DFT results

Q: What does PBEsol give for HfInSn (Cmcm)?
A: The unit cell volume (Z = 4) is 260.4 Å³.

Task: estimate the r2SCAN result for germanium oxide (P6_422).
Answer: unit cell volume 147.0 Å³, number of atoms in the cell 9 and volume per atom 16.33 Å³

Q: What does HSE06 give for KNaTe (Pnma)?
A: The unit cell volume is 407.9 Å³ and the number of formula units Z is 4.

Task: estimate the r2SCAN result for Co4Rh2O9 (P-3c1).
Answer: unit cell volume 274.8 Å³, number of formula units Z 2 and volume per atom 9.160 Å³

Task: estimate the PET-OMAD-S+D3(BJ) (machine-learned potential) result for germanium carbide (P4_2/mnm).
Answer: unit cell volume 98.16 Å³ and number of formula units Z 4

Q: What does LDA give for 9R-barium ruthenium trioxide?
A: The unit cell volume (hexagonal axes) is 584.5 Å³ and the number of formula units Z is 9.

Task: estimate the r2SCAN+U result for Ba2NiReO6 (Fm-3m).
Answer: unit cell volume (40 atoms) 523.6 Å³ and volume per atom 13.09 Å³

Q: What does r2SCAN give for LiIn3P2Te2 (P-4m2)?
A: The unit cell volume is 232.6 Å³ and the number of atoms in the cell is 8.

Q: What does PET-MAD-S 1.6 (machine-learned potential) give for Ga3Al2N5 (Imm2)?
A: The unit cell volume is 219.9 Å³ and the number of atoms in the cell is 20.

Task: estimate the r2SCAN result for Gd2BeO4 (Pnma).
Answer: unit cell volume 371.6 Å³ and number of formula units Z 4

Task: estimate the r2SCAN result for MoMnGaC (P-6m2).
Answer: unit cell volume (Z = 2) 98.80 Å³ and volume per atom 12.35 Å³

Task: estimate the PBEsol result for MnPtNi4 (P2/m).
Answer: unit cell volume 69.33 Å³, number of formula units Z 1 and volume per atom 11.55 Å³

Task: estimate the r2SCAN result for CdMg2STe2 (C222).
Answer: unit cell volume 324.7 Å³, number of atoms in the cell 12 and volume per atom 27.06 Å³

Task: estimate the PBEsol result for SrPbP (P4/nmm).
Answer: unit cell volume (Z = 2) 174.5 Å³

Task: estimate the vdW-DF-cx result for LaFeSi (P4/nmm).
Answer: unit cell volume (Z = 2) 115.7 Å³ and volume per atom 19.29 Å³

Q: What does PBEsol give for Ti2WSi2Ge4 (C2)?
A: The unit cell volume (18 atoms) is 263.9 Å³ and the volume per atom is 14.66 Å³.

Q: What does HSE06 give for WAlSeS3 (Amm2)?
A: The unit cell volume is 237.0 Å³, the number of atoms in the cell is 12 and the volume per atom is 19.75 Å³.

Task: estimate the r2SCAN result for Sc4PAsSb2 (Imma).
Answer: unit cell volume 721.4 Å³ and number of formula units Z 4

Task: estimate the PBEsol result for β-divanadium nitride.
Answer: unit cell volume 91.70 Å³ and number of atoms in the cell 9

Q: What does PBEsol give for sodium bismuth disulfide (R-3m)?
A: The unit cell volume (hexagonal axes) is 281.5 Å³, the number of atoms in the cell is 12 and the volume per atom is 23.46 Å³.

Task: estimate the r2SCAN result for Ba5HgGe2 (I4/mcm).
Answer: unit cell volume 1298 Å³ and number of atoms in the cell 32

Q: What does PET-MAD-S 1.6+D3(BJ) (machine-learned potential) give for In5AlAs6 (P3m1)?
A: The unit cell volume is 324.6 Å³ and the number of atoms in the cell is 12.

Q: What does r2SCAN+D3 give for CaTa4O11 (P6322)?
A: The unit cell volume is 409.3 Å³ and the number of atoms in the cell is 32.

Q: What does r2SCAN give for half-Heusler NbRuSb (F-43m)?
A: The unit cell volume (Z = 4) is 233.9 Å³.